DFT results

Within MACE-MPA-0+D3(BJ) (machine-learned potential), Ga6As5Sb (P3m1) is found to have a cell volume V (12 atoms) of 284.9 Å³.
Ca7Sb3N2 (I4/mmm) was studied in r²SCAN, where its unit-cell volume (24 atoms) equals 594.0 Å³.
Within HSE06, AuIn3O6 (C2/m) is found to have a cell volume V (Z = 2) of 286.6 Å³.
zinc-blende SiGe (No. 216) was studied in PBEsol, where its unit cell volume equals 169.9 Å³, its number of formula units Z equals 4 and its volume per atom equals 21.24 Å³.
TlSrF₃ (No. 221) was studied in r²SCAN (remark: doubtful: two programs disagree under PBEsol), where its cell volume V equals 104.7 Å³ and its number of formula units Z equals 1.
Zr₆CO (No. 149) was studied in r²SCAN, where its unit-cell volume equals 149.0 Å³ and its number of atoms in the cell equals 8.
Li₂HgBr₄ (No. 82) was studied in PET-OMAD-S (machine-learned potential), where its conventional cell volume equals 397.1 Å³ and its number of atoms in the cell equals 14.
rock-salt InP was studied in M06-SX, where its unit cell volume (Z = 4) equals 162.3 Å³.
Ge₃C₄ (No. 160) was studied in PBEsol, where its conventional cell volume (hexagonal axes) equals 483.8 Å³ and its number of atoms in the cell equals 42.
Within PET-MAD-S 1.6+D3(BJ) (machine-learned potential), Zn4HgTe5 (Imm2) is found to have a volume of the unit cell (20 atoms) of 584.1 Å³.
CaGeN₂ (No. 122) was studied in HSE06, where its volume of the conventional unit cell (16 atoms) equals 210.4 Å³ and its volume per atom equals 13.15 Å³.
Cu₄In₃AlSe₈ (No. 1) was studied in r²SCAN, where its unit cell volume equals 380.6 Å³, its number of atoms in the cell equals 16 and its volume per atom equals 23.79 Å³.
NaCuC₂ (No. 123) was studied in rev-vdW-DF2, where its unit cell volume equals 69.12 Å³, its number of atoms in the cell equals 4 and its volume per atom equals 17.28 Å³.
LiI·H₂O (No. 51) was studied in rev-vdW-DF2, where its volume of the unit cell (Z = 2) equals 157.9 Å³.
YVO4 (I41/amd) was studied in r2SCAN+U, where its unit-cell volume (24 atoms) equals 319.4 Å³.
Within r²SCAN, BaPd2Au10 (Fmmm) is found to have a cell volume V (52 atoms) of 1000 Å³.